DFT results

LiInTe2 [R-3m] was studied in r2SCAN+rVV10, where its total spin moment equals 0.00 μB per formula unit.

Within DFT (r2SCAN), orthorhombic BaNiS₃Sc [#63] is found to have a total spin moment of 0.00 μB per formula unit.

hexagonal Al₃Er₂Os [#194] was studied in DFT (r2SCAN) (remark: 4f moments left out), where its total spin moment equals 0.00 μB per formula unit.

Y2MnFeO6 [P-6m2] was studied in DFT (r2SCAN) (remark: not the ground state), where its total spin moment equals 8.88 μB per formula unit.

Within PBEsol+SOC, Fe3Mn2 [I4/mmm] (remark: another spin order may be lower) is found to have a total spin moment of 8.09 μB per formula unit.

Mn2FePd3 [Cmmm] was studied in DFT (LDA) (remark: another spin order may be lower), where its total spin moment equals 10.59 μB per formula unit.

Within DFT (r2SCAN), hexagonal Ge₂Ni₆Si [#189] is found to have a total spin moment of 0.00 μB per formula unit.

rhombohedral Ba₈Bi₄O₂₄Pb₃Pt [#148] was studied in r2SCAN+rVV10 (remark: the magnetic order is undecided), where its total spin moment equals 0.77 μB per formula unit.

Within r2SCAN+rVV10, tetragonal FISn [#129] is found to have a total spin moment of 0.00 μB per formula unit.

Within DFT (r2SCAN), hexagonal CsS₂Sm [#194] (remark: 4f moments left out) is found to have a total spin moment of 0.00 μB per formula unit.

Within DFT (r2SCAN), orthorhombic CoGeMn₄ [#65] (remark: other calculations of this phase find no net moment) is found to have a total spin moment of 11.20 μB per formula unit.

Tl2GeO3 [Cmc21] was studied in hybrid DFT (HSE06), where its total spin moment equals 0.00 μB per formula unit.

monoclinic Co₃Se₄ [#12] was studied in hybrid DFT (HSE06) (remark: other calculations of this phase find no net moment), where its total spin moment equals 3.00 μB per formula unit.

monoclinic FHfLuO₃ [#7] was studied in hybrid DFT (HSE06), where its total spin moment equals 0.00 μB per formula unit.

Within r2SCAN+rVV10, CuMn2InSe4 [I-42m] is found to have a total spin moment of 0.00 μB per formula unit.

Within BLYP, tetragonal Co₂P₂Zr [#139] (remark: other calculations of this phase find no net moment) is found to have a total spin moment of 1.14 μB per formula unit.

orthorhombic C₂CoTh [#38] was studied in DFT (r2SCAN), where its total spin moment equals 0.00 μB per formula unit.

orthorhombic HfNb₃ [#71] was studied in DFT (r2SCAN), where its total spin moment equals 0.00 μB per formula unit.

Within r2SCAN+rVV10, orthorhombic Au₃Ca₂Y [#65] is found to have a total spin moment of 0.00 μB per formula unit.

orthorhombic CoFe₃Rh₂ [#65] was studied in DFT (r2SCAN), where its total spin moment equals 13.56 μB per formula unit.

Within LAK, monoclinic NiPd₃ [#15] (remark: another spin order may be lower) is found to have a total spin moment of 2.00 μB per formula unit.

tetragonal SbScY [#129] was studied in DFT (r2SCAN), where its total spin moment equals 0.35 μB per formula unit.

orthorhombic As₂Ba₄Ge₃Li₃ [#25] was studied in DFT-PBEsol, where its total spin moment equals 0.00 μB per formula unit.

Within DFT (r2SCAN), hexagonal AsBe₂Na₂P [#187] is found to have a total spin moment of 0.00 μB per formula unit.

LaNbO4 [P21/c] was studied in DFT (r2SCAN), where its total spin moment equals 0.00 μB per formula unit.

orthorhombic Sb₃SnTi₁₂ [#47] was studied in DFT (r2SCAN), where its total spin moment equals 10.92 μB per formula unit.

Heusler Ni2HfAl [Fm-3m] was studied in DFT (r2SCAN), where its total spin moment equals 0.00 μB per formula unit.

Within r2SCAN+rVV10, orthorhombic FeGeS₂ [#57] (remark: the magnetic order is undecided) is found to have a total spin moment of 0.00 μB per formula unit.

Within MS1, rhombohedral Cr₃FeTa₂ [#166] is found to have a total spin moment of 3.04 μB per formula unit.

hexagonal As₂Ba₂Mn₂O [#194] was studied in DFT-PBEsol (remark: not the ground state), where its total spin moment equals 9.58 μB per formula unit.

Within r2SCAN+rVV10, RbBeF3 [Pnma] is found to have a total spin moment of 0.00 μB per formula unit.

hexagonal Co₃Ge₂SiTi₃ [#174] was studied in DFT-PBEsol, where its total spin moment equals 0.00 μB per formula unit.